DFT results

[r2SCAN+rVV10] cubic C(100)/Ca3Ti2O7(100) junction: shortest nearest-neighbour distance across the interface = 1.26 angstrom